Computed values

Formula, Symmetry, Case, Functional, Result
Mg₂Sn₂As₃P, C2, -, r2SCAN+rVV10, elastic constant (C46) 1.3 GPa
C₁₂H₁₆CuN₂O₈, P1̄, -, r2SCAN+rVV10, mean electron mass 19.00 m_e
Er₃CrS₆ (erbium chromium sulfide), Pnnm, at a temperature of 600 K, r2SCAN meta-GGA, lattice thermal conductivity within one 100 nm grain (a) 0.70 W/(m K); lattice thermal conductivity within one 100 nm grain (b) 0.79 W/(m K); lattice thermal conductivity within one 100 nm grain (c) 2.1 W/(m K)
SnMoS₄ (tin molybdenum sulfide), -, "nanosheet, +0.8% in-plane biaxial strain", optPBE-vdW, ionization energy 6.14 eV
La₅Sn₂Si₂ (lanthanum tin silicide), Cmce, -, r2SCAN meta-GGA, nearest neighbours (Si–Si) 2.54 Å; nearest neighbours (La–Si) 3.24 Å; nearest neighbours (La–Sn) 3.29 Å
CuCdPt₂O₆ (copper cadmium platinum oxide), Cmmm, -, r2SCAN+rVV10, calculated band gap 0.40 eV
MgInAlTe4, I-4, -, HSE06 hybrid DFT, calculated least direct gap 2.37 eV
NbRh3Sn2, Imma, -, r2SCAN meta-GGA, "electrons per atom (filled shells, Nb 4d) 4.1; band centre from the Fermi level (filled shells, Nb 4d) -2.34 eV; electrons per atom (filled shells, Rh 4d) 8.4; band centre from the Fermi level (filled shells, Rh 4d) -2.95 eV; electrons per atom (filled shells, Sn 5s) 1.3; band centre from the Fermi level (filled shells, Sn 5s) -8.70 eV"
LaGa₂ intermetallic, P6/mmm, "(101̄1) surface, Ga-terminated, with La beneath", r2SCAN meta-GGA, outer atoms move out from slab middle (Ga) -0.20 Å
Ti2CrRh, Fm-3m, "double counting: fixed, bands: r2scan, kelvin: 600", "r2SCAN+DMFT at 600 K with a fixed double counting, paramagnetic", "paramagnet's gap by DMFT 0.0 eV; mass enhancement by DMFT 1.40; electronic heat capacity coefficient γ by DMFT, per formula unit 15.8 mJ/(mol K²); lasting local moment by DMFT 0.66 μB; instantaneous local moment by DMFT 1.966 μB"
CaYRh₂ intermetallic, P4/mmm, "(110) surface, 9.5 Å thin film", HSE06 hybrid DFT, work function 3.20 eV
Mn₇(HPO₄)₄(PO₄)₂, P1̄, -, r2SCAN+U, elastic constant (C11) 178 GPa; elastic constant (C12) 69.0 GPa; elastic constant (C13) 56.8 GPa; elastic constant (C22) 167 GPa; elastic constant (C23) 75.7 GPa; elastic constant (C33) 134 GPa